Calculated properties

AlCuV2(100) surface [No. 11], terminated by VAl over VCu
functional: r2SCAN
work function: 4.64 eV

Li3PS4 [P-43m]
functional: r2SCAN
volume: 26.5 Å³ per atom

Pb3Cd3(BO3)4 [P63/m]
functional: r2SCAN
energy above hull: 0.0 meV/atom
cohesive energy: 5.14 eV/atom
density: 6.50 g/cm³
formation energy with spin-orbit coupling: -1.889 eV/atom

MgNaO4P [No. 62]
functional: r2SCAN
distance to the next valence band: 0.00 eV